DFT results

| crystal | symmetry | system | theory | remark | result |
|---|---|---|---|---|---|
| Au6GeBi2 | P-3m1 | - | SCAN+rVV10 | - | density of states within about 0.2 eV of the Fermi energy 0.330 states/eV per atom |
| NiSbAs | P2$_1$/c, monoclinic | - | DFT-PBEsol | without LO-TO splitting | top zone-centre optical mode 268 cm^-1 |
| SmHoBr$_3$ | C2/m, monoclinic | - | r²SCAN+rVV10 | - | electron DOS mass m$_{de}$ 3.3 mₑ; N$_C$ (300 K) 1.5e+20 cm^-3; E$_{CB2}$ − E$_{CB1}$ 0.04 eV; hole eff. mass 3.0 mₑ; valence band DOS mass 6.3 mₑ; N$_v$ at 300 K 4e+20 cm^-3 |
| NaSbBr$_4$ | C2/c, monoclinic | - | r²SCAN+rVV10 | - | theoretical E$_{gap}$ 3.0 eV |
| Zr$_3$ZnN | Cmcm, orthorhombic | - | DFT (r2SCAN) | - | relative width of the superconducting gap distribution on the Fermi surface in r2SCAN, with any spin-orbit coupling correction 62 %; clean-limit λ$_L$ (r2SCAN, SOC-corrected where applicable) 74 nm; ξ$_0$ (clean limit, r2SCAN + any SOC correction) 190 nm; λ × mean-squared phonon energy from r2SCAN (SOC correction included, if any) 254 meV²; Allen–Dynes logarithmic average frequency 16.9 meV |
| ZnSnAsP | I2$_1$2$_1$2$_1$, orthorhombic | - | HSE06 with spin–orbit coupling | - | intrinsic conductivity normalised by the relaxation time τ at 600 K 4.8e-05 ×10¹⁸ per Ω m s; intrinsic conductivity normalised by the relaxation time τ at 900 K 0.0037 ×10¹⁸ per Ω m s |
| Ta$_2$MoPd | Fm$\bar{3}$m, cubic | - | DFT (LDA) | - | frequency of the lowest Γ-point optical mode (negative values denote imaginary frequencies) 128.4 cm^-1 |
| CaSnO$_3$ | R$\bar{3}$, rhombohedral | (10$\bar{1}$7)-oriented surface | DFT (r2SCAN) | - | γ$_{surf}$ 1.1 J m⁻² |
| Be2Si2As3P | C2 | C on P's site | hybrid DFT (HSE06) | - | (1−/0) thermodynamic transition level above the valence band edge 0.05 eV; (1−/0) thermodynamic transition level below the conduction band edge 1.56 eV |
| V$_6$Cr$_5$Al | Immm, orthorhombic | - | DFT (r2SCAN) | - | largest atomic magnetic moment 1.58 Bohr magnetons; saturation magnetic polarisation J$_s$ 0.08 T; Fermi-level spin polarization magnitude 51 % |
| Fe$_3$Al$_2$Si$_3$ | P$\bar{1}$, triclinic | (10$\bar{1}$)-oriented surface, top layer FeAl, then Si | DFT (r2SCAN) | - | theoretical E$_{gap}$ at the surface 0.00 eV |
| ordered Ta$_{0.1}$Nb$_{0.9}$ | P4/mmm, tetragonal | - | DFT (r2SCAN) | - | E$_{form}$ 0.0 eV per atom |
| GaS$_2$ | C2/m, monoclinic | - | r²SCAN+rVV10 | - | atomic volume 19 Å3/atom |
| ZrO$_2$–largely disordered PtY interface, interfacial oxygen 4.5 nm⁻² | - | - | DFT (r2SCAN) | a learned potential made the glass; this method failed its lab check | gate electrode EWF 3.547 eV |
| B$_5$PAs$_3$Sb | R3m, rhombohedral | - | PET-OMat-S (machine-learned potential) | - | elastic constant C$_{44}$ 101.5 GPa; Poisson's ratio (Voigt–Reuss–Hill average) 0.159; Vickers hardness H$_V$ from an empirical formula 16.57 GPa; aggregate compressional wave velocity V$_P$ 7.373 km s⁻¹; isotropic aggregate V$_S$ 4.696 km s⁻¹; elastic Debye temperature θ$_D$ 631.7 K |
| BaCdO$_2$ | R$\bar{3}$m, rhombohedral | - | DFT (LDA) | - | electron effective mass 0.27 mₑ |
| ordered Cd$_{0.5}$Zn$_{0.5}$O | R3m, rhombohedral | - | r²SCAN shifted to the HSE06 gap | - | theoretical onset energy in excess of the band gap E$_g$ 0.00 eV; direct optical absorption onset E$_{onset}$ at 10 μm⁻¹ 1.92 eV; optical absorption coefficient for vertical transitions at a wavelength of 589 nm 11 per μm; ideal solar cell efficiency for a 0.5 μm thick absorber with direct absorption only 32.8 % |
| CaMg$_2$Ir | Cmcm, orthorhombic | biaxially strained by +0.5% in the (001) plane | DFT (LDA) | - | density of states within about 0.2 eV of the Fermi energy 0.402 states/eV per atom |
| AgAsS | Pnma | - | DFT (r2SCAN) | - | hole effective mass along [010] 0.11 mₑ; hole effective mass along [001] 0.77 mₑ; m$_h$* (∥ a) 1.1 mₑ |
| zinc-blende GaAs | F$\bar{4}$3m, cubic | $\mathrm{Si_{As}}$–$\mathrm{V_{Ga}}$ center | hybrid DFT (HSE06) | Si_As–v_Ga can rearrange into a lower defect; shallow levels aren't counted | lowest charge at which the defect is stable -3 e |
| Al$_4$GaNP$_4$ | Imm2, orthorhombic | under uniaxial strain of -2% in the [001] direction | DFT (r2SCAN) | - | theoretical E$_{gap}$ 0.9 eV |
| TlAlS$_2$ | I4/mcm, tetragonal | - | DFT (LDA) | doubtful: it includes the strain energy of another functional's geometry | E$_{form}$ -0.9 eV per atom |
| Zn$_3$PCl$_2$I | Pm, monoclinic | - | PBEsol+D3(BJ) | - | theoretical E$_{gap}$ 1.7 eV |
| Zr$_2$Sn$_4$Ta$_2$O$_{13}$ | P1, triclinic | - | DFT (r2SCAN) | - | bulk elastic modulus 109 GPa |
| BaSiO$_2$(CN$_2$) | Cm, monoclinic | - | PBE0 | - | total magnetic moment per atom 0.0 μB per atom |
| Ca6MgAg5 | P2/m | - | DFT (r2SCAN) | - | elastic constant C$_{44}$ 12.4 GPa; elastic constant C$_{55}$ 10.5 GPa; elastic constant C$_{66}$ 13.7 GPa; elastic constant C$_{15}$ -0.3 GPa; elastic constant C$_{25}$ 0.7 GPa; elastic constant C$_{35}$ -0.1 GPa |
| W3MoO12 | Pmm2 | -1% biaxial strain in the (010) plane | DFT (r2SCAN) | - | a 5.258 Å; cell length b 10.71 Å; unit-cell edge length c 3.939 Å; theoretical density 6.282 g/cm3; mean nearest-neighbour (NN) spacing 1.820 Å; minimum distance from Mo to its nearest neighbors 1.710 Å |
| orthorhombic Si$_2$N$_2$O | - | Al interstitial migration, +3 charge state | RPA+ on r²SCAN's orbitals | this method missed its lab check | E$_m$ along [0 0 1] 0.80 eV |
| CsK2NpO4 | C2/m | 237Np Mössbauer spectrum | DFT (r2SCAN) | - | isomeric shift of Np referred to NpAl$_2$ -31 mm/s |
| Pt$_2$SnO$_6$ | C2/m, monoclinic | (201)-oriented surface | DFT (r2SCAN) | may be polar | γ$_{surf}$ 0.5 J m⁻² |
| pyrite-type CuS$_2$ | - | (110)-oriented surface, top layer S, then Cu$_2$S$_2$ | DFT (r2SCAN) | - | outward shift δz of outer S atoms with respect to mid-slab 0.06 Å |
| Ta$_2$NbZn | P2$_1$/m, monoclinic | - | DFT (r2SCAN) | - | shear elastic modulus 58.5 GPa; Young's modulus 158 GPa; Poisson's ratio 0.35; theoretical density 12.6 g/cm3; bulk modulus 170 GPa; A^U 0.25 |